Calculated properties

NaCuPdF₆ (#102) / r2SCAN meta-GGA / Fermi-level spin polarization -100 %
Sr₂ScMoO₆ (#2) / r2SCAN+U / energy above the ground-state hull 0.0 meV/atom / calculated density 5.30 g/cm3
SnSiO₄ (#82) / r2SCAN meta-GGA / ΔEf -2.2 eV/atom
a-Ti₂₈.₅Al₅.₈O₆₅.₇ / r2SCAN+rVV10 (remark: a learned potential made the glass) / isochoric specific heat capacity from harmonic phonons at 100 K 0.233 J/(g K) / isochoric specific heat capacity from harmonic phonons at 150 K 0.390 J/(g K) / isochoric specific heat capacity from harmonic phonons at 200 K 0.518 J/(g K) / isochoric specific heat capacity from harmonic phonons at 250 K 0.617 J/(g K) / isochoric specific heat capacity from harmonic phonons at 300 K 0.691 J/(g K) / isochoric specific heat capacity from harmonic phonons at 400 K 0.787 J/(g K)
LiYPd₂Ge₂ (#164) / r2SCAN meta-GGA / V/N 17 Å³ per atom
Pnma Pt3Ge2(100) on R-3m BaNiF6(10-10) / r2SCAN+rVV10 (remark: this method failed a lab check: work of separation) / separation work 1.04 J m⁻²
BeAg2SnO4 (I-4), on the lattice of BeAg2GeO4 / v2-sregTM / density of states within about 0.2 eV of the Fermi energy 0.276 states/eV per atom
Ba₃Te₂O₉ (#194) / r2SCAN meta-GGA / high-frequency edge of the phonon DOS 764 cm-1 / average phonon frequency 322 cm-1 / equivalent Debye temperature for the first phonon frequency moment 618 K / largest phonon DOS gap 62 cm-1 / ZPE 59.9 meV/atom / constant-volume specific heat (Cv, 298 K) 0.340 J/(g K)
rhombohedral Al₂O₃(011̄2) covered by BiGaO₃(100) / r2SCAN+rVV10 / separation work 2.09 J m⁻² / minimum distance across the interface d_min 1.81 angstrom / interface dipole -1.89 eV
NiZn8Ga2 (C2/m) / r2SCAN meta-GGA / unscreened Drude plasma energy 5.94 eV / smallest principal Drude plasma energy ħω_p 4.68 eV / lowest plasmon excitation energy 12.94 eV / −ε1/ε2 at 633 nm 0.45 / αs (opaque sample) 25 % / daylight transmittance of a 10 nm film 11 %
(1 0 1) PdTl₂ surface (#140), t_film = 4.4 Å / PBEsol+DMFT / maximum dynamically screened moment of a d shell in the paramagnetic state 0.016 μ_B / max. d-shell μ_inst 0.644 μ_B
SrNiCuGa (#160) / HSE03 / calculated bandgap 0.0 eV